DFT results

* beta′-molybdic oxide, element: O: r²SCAN+U energy of a vacancy of O in a face 2.75 eV
* monoclinic CoIrLa6Sn2 in C2/m: r2SCAN meta-GGA energy of formation -0.59 eV per atom
* monoclinic AsCu4KS4 in P21, V_S, site 2a at 0.34 0.44 0.95: r²SCAN with HSE06 band edges (remark: further charges may be stable) emission width at 300 K (electron capture at charge +1) 0.28 eV
* HoAs in Fm-3m: r2SCAN meta-GGA elastic constant (C11) 202 GPa, elastic constant (C12) 26.4 GPa, elastic constant (C44) 47.3 GPa
* CsPuBr5 in P-1: r²SCAN+rVV10 electrons per atom (filled shells, Cs 5p) 6.0, band centre from the valence band top (filled shells, Cs 5p) -6.78 eV, electrons per atom (filled shells, Pu 6d) 2.3, electrons per atom (filled shells, Pu 5f) 5.0, band centre from the valence band top (filled shells, Pu 5f) -1.30 eV, electrons per atom (filled shells, Br 4p) 5.3
* tetragonal BeTe2Zn in P-4m2: HSE06 hybrid DFT lattice thermal conductivity in its best direction at 300 K by the Boltzmann equation in HSE06 21.64 W/(m K)
* monoclinic CaGeTe2 in Pm: r²SCAN+rVV10 and r²SCAN largest shear thickness coupling k2 11.3 %, largest clamped film e31f 1.05 C/m², largest harvesting figure 4.1 GPa
* tetragonal AlRh4 in I4/m: r2SCAN meta-GGA elastic constant (C11) 362 GPa, elastic constant (C12) 188 GPa, elastic constant (C13) 196 GPa, elastic constant (C33) 344 GPa, elastic constant (C44) 152 GPa, elastic constant (C66) 132 GPa
* orthorhombic CdCu2GeS2Te2 in Fmm2, +0.75% uniaxial strain along [001]: HSE06 hybrid DFT theoretical smallest direct gap 0.844 eV
* orthorhombic Al5MoPtTi in Pmm2: HSE06 hybrid DFT density of states within about 0.2 eV of the Fermi level 0.432 states/eV per atom
* tetragonal AcAtO in P4/nmm: r²SCAN shifted to the HSE06 gap+SOC refractive index at 589 nm (across c) 2.36, refractive index at 589 nm (along c) 2.26
* monoclinic Cd2HgMg2SeTe4 in Cm: HSE06 hybrid DFT lowest optical phonon at the zone centre (negative if imaginary) 23.72 cm⁻¹
* tetragonal HfO8Zr3 in I-42m, V_Zr, site 2b at 0 0 0.5: r²SCAN with HSE06 band edges unpaired electrons (charge +4) 0.00, unpaired electrons (charge +3) 1, unpaired electrons (charge +2) 0.00, unpaired electrons (charge +1) 1, unpaired electrons (charge 0) 0.00, unpaired electrons (charge -4) 0.00
* spinel CoFe2S4 in Fd-3m: r2SCAN meta-GGA bulk modulus 57 GPa
* trigonal AgCl6MnSc in P-31c: r²SCAN+U electron density of states mass 4.0 m_e, effective density of conduction states at 300 K 2e+20 per cm³, distance to the next conduction band of its spin 0.06 eV, hole mass 2.7 m_e, hole density of states mass 3.2 m_e, effective density of valence states at 300 K 1.4e+20 per cm³
* rhombohedral C8H24O12Si8 in R-3: r²SCAN+rVV10 nearest neighbours (H–C) 1.09 Å, nearest neighbours (Si–O) 1.62 Å
* Fm-3m HfN(100) on I41/amd YVO4(110): r²SCAN+rVV10 shortest distance across 2.05 Å, interface dipole -2.48 eV
* Al4NP2Sb in Pmm2: r2SCAN meta-GGA energy of formation -0.53 eV per atom
* orthorhombic Mo3Ti5 in Pmm2: r2SCAN meta-GGA interband ε2 (0.5 eV) 117, interband ε2 (0.75 eV) 65, interband ε2 (1 eV) 40, interband ε2 (1.25 eV) 30, interband ε2 (1.5 eV) 28, interband ε2 (2 eV) 25
* TiVSn2O8 in Immm: r²SCAN+D3(BJ)-ATM (remark: doubtful) mean electron mass 4.32 electron masses
* tetragonal BC2Ta3 in I4/mmm: r2SCAN meta-GGA interband ε2 (3 eV) 9.4, interband ε2 (5 eV) 14
* triclinic BaO14P4Sc2 in P-1: r2SCAN meta-GGA quadrupole coupling size (Sc) 4.70 MHz, highest NQR line (Sc) 0.955 MHz
* orthorhombic Se8VW3 in Pmm2, -1% biaxial strain in the (010) plane: HSE06+D3(BJ) theoretical band gap 0.00 eV
* PdSb2 in Pa-3: HSE06+SOC undoped Seebeck coefficient (300 K) 21 μV/K, undoped Seebeck coefficient (600 K) 30 μV/K, undoped Seebeck coefficient (900 K) 30 μV/K
* AuCuAl in Ama2: PET-MAD-S 1.6 (machine-learned potential) lowest optical phonon at the zone centre (negative if imaginary) 44.64 cm⁻¹
* LaMgIn5 in P4/mmm: r2SCAN meta-GGA states at the Fermi level 0.36 per eV per atom
* tetragonal AlFe5Mn2 in I4/mmm: HSE12 (remark: doubtful: it relaxed to a cell whose proportions differ from the given one's by over 8%) volume 14.4 Å³ per atom
* SrPtIn6 in P4/mmm: MACE-MPA-0 (machine-learned potential) shear modulus (Hill average) 17.79 GPa, Young's modulus (Hill average) 47.46 GPa, elastic constant C11 72.73 GPa, elastic constant C12 31.71 GPa, elastic constant C13 37.86 GPa, elastic constant C33 67.08 GPa
* monoclinic K2Se4TlU in P2/m: r²SCAN+rVV10 shifted to the HSE06 gap theoretical onset above band gap 0.11 eV, onset of direct absorption at 10 per μm 2.14 eV, direct absorption at 589 nm 7.4 per μm, efficiency of an ideal solar cell 0.5 μm thick by direct absorption 29.6 %
* monoclinic La6P2PtSe3 in C2/m: r²SCAN+rVV10 mean Bader basin volume (La) 22.7 Å³, mean Bader basin volume (Pt) 34.6 Å³, mean Bader basin volume (P) 32.0 Å³, mean Bader basin volume (Se) 33.5 Å³
* rhombohedral Br8In3K3Mn in R-3m: r²SCAN+U+rVV10 site moments (Mn) 4.59 μB
* tetragonal BCuIr2Y in P4/mmm: r2SCAN meta-GGA elastic constant (C11) 413 GPa, elastic constant (C12) 135 GPa, elastic constant (C13) 90.8 GPa, elastic constant (C33) 323 GPa, elastic constant (C44) 19.7 GPa, elastic constant (C66) 103 GPa